Simulation summary

According to GGA-PBE, IrCuAl3 (P3m1) has a unit-cell volume (5 atoms) of 78.27 Å³.
According to r²SCAN, Fe4As3PTe4 (P1) has a volume of the conventional unit cell (Z = 1) of 211.2 Å³ and a volume per atom of 17.60 Å³.
At the r²SCAN level, As4BiGa4In (Imm2) shows a conventional cell volume (Z = 2) of 511.7 Å³.
At the r2SCAN+rVV10 level, CsAuSe3 (C2/c) shows a cell volume V (20 atoms) of 621.0 Å³.
According to GGA-PBEsol, CdHg3SSe3 (R3m) has a cell volume V (hexagonal axes, 24 atoms) of 529.2 Å³.
At the GGA-PBE level, C5Si4Sn (P3m1) shows a conventional cell volume of 116.5 Å³ and a number of formula units Z of 1.
At the r2SCAN+U level, Ti2SnTaO8 (Cmmm) shows a conventional cell volume of 271.2 Å³, a number of formula units Z of 2 and a volume per atom of 11.30 Å³.
According to LDA, AlIrTi (P-62m) has a unit-cell volume (Z = 3) of 131.1 Å³ and a volume per atom of 14.56 Å³.
According to SOGGA, Ni4Ag (I4/m) has a volume of the unit cell of 115.2 Å³ and a number of atoms in the cell of 10.
According to r²SCAN, CdInSr (Pnma) has a unit-cell volume of 350.8 Å³ and a number of formula units Z of 4.
According to rVV10, C2H6Cl2SO (P21) has a cell volume (Z = 2) of 301.9 Å³ and a volume per atom of 12.58 Å³.
According to LDA, F6HgPb (R-3) has a conventional cell volume (hexagonal axes) of 345.9 Å³, a number of formula units Z of 3 and a volume per atom of 14.41 Å³.
At the r²SCAN level, Al2CdSe4 (Pmm2) shows a unit cell volume of 183.5 Å³ and a number of atoms in the cell of 7.
According to r²SCAN, MnFe (Pm-3m) has a unit cell volume (2 atoms) of 25.32 Å³.
According to r2SCAN+rVV10, trigonal Se has a cell volume (3 atoms) of 80.52 Å³.
According to HSE06, MgMoO6Te (P312) has a unit-cell volume of 106.7 Å³ and a number of formula units Z of 1.